Calculated properties

crystal & space group & theory & result \\
\hline
Ti4AuZn & P4/mmm & PET-OMat-S (machine-learned potential) & conventional cell volume (Z = 1) 100.4 Å³ \\
rhombohedral K$_{5}$H$_{4}$Br & R$\bar{3}$m & LDA & conventional cell volume (hexagonal axes, 30 atoms) 678.2 Å³; volume per atom 22.61 Å³ \\
perovskite KZnF$_{3}$ & - & PBE & conventional cell volume (Z = 1) 70.30 Å³ \\
monoclinic MgSi & P2$_{1}$/m & r²SCAN & conventional cell volume 76.20 Å³; number of atoms in the cell 4 \\
CuPbAlAs2 & Pmmm & PET-OMat-S (machine-learned potential) & conventional cell volume (Z = 1) 132.7 Å³ \\
hexagonal CoTe & P6$_{3}$/mmc & r2SCAN+rVV10 & conventional cell volume (Z = 2) 73.32 Å³; volume per atom 18.33 Å³ \\
monoclinic YSc$_{4}$GaN$_{6}$ & Cm & PBEsol & conventional cell volume (Z = 2) 276.3 Å³ \\
monoclinic Cs$_{2}$S$_{2}$O$_{7}$ & C2/c & r²SCAN & conventional cell volume 855.4 Å³; number of formula units Z 4; volume per atom 19.44 Å³ \\
orthorhombic Ga$_{3}$Sb$_{2}$As & Imm2 & PBE & conventional cell volume (12 atoms) 334.2 Å³ \\
CsCl-type LaIn & - & r2SCAN+rVV10 & conventional cell volume 61.12 Å³; number of formula units Z 1 \\
RuNbO4 & Cmmm & PET-OMat-S (machine-learned potential) & conventional cell volume 138.6 Å³; number of atoms in the cell 12 \\
tetragonal Ti$_{2}$VPd$_{9}$ & P4/mmm & r²SCAN & conventional cell volume (Z = 1) 176.8 Å³ \\
Sc7Ti4N12 & P-1 & r²SCAN & conventional cell volume (Z = 1) 254.4 Å³ \\
trigonal CaSnVF$_{6}$ & P$\bar{3}$1c & r2SCAN+U & conventional cell volume (Z = 2) 279.5 Å³ \\
trigonal PtTe$_{2}$ & P$\bar{3}$m1 & rev-vdW-DF2 & conventional cell volume (3 atoms) 75.25 Å³ \\
orthorhombic Ti$_{2}$CN & Pmmn & PET-OMat-S (machine-learned potential) & conventional cell volume 79.24 Å³; number of formula units Z 2 \\
ZnTe & F-43m & Stillinger-Weber (force field) & conventional cell volume (Z = 4) 227.1 Å³ \\
trigonal La$_{2}$Ga$_{6}$AlB & P$\bar{3}$m1 & r²SCAN & conventional cell volume (10 atoms) 195.0 Å³ \\
Sn2Cd2Se3Te & C2/m & WC & conventional cell volume (16 atoms) 408.8 Å³; volume per atom 25.55 Å³ \\
ZrSnSe2Te2 & P2/m & rev-vdW-DF2 & conventional cell volume (Z = 1) 179.9 Å³ \\
tetragonal PtPdSi & I$\bar{4}$m2 & PBE & conventional cell volume 94.63 Å³; number of formula units Z 2 \\
rhombohedral La$_{2}$Pd$_{12}$Au$_{5}$ & R$\bar{3}$m & r²SCAN & conventional cell volume (hexagonal axes, Z = 3) 1019 Å³ \\
rhombohedral perovskite LaGaO$_{3}$ & - & PBE & conventional cell volume (hexagonal axes, Z = 6) 364.9 Å³ \\
rhombohedral Hg$_{2}$Zn$_{3}$S$_{2}$Te$_{3}$ & R3m & optB88-vdW & conventional cell volume (hexagonal axes) 829.1 Å³; number of atoms in the cell 30 \\